Simulation summary

Na2CaUTe4 (space group P2/m) | r²SCAN+rVV10 | uranium site moment: 2.21 μB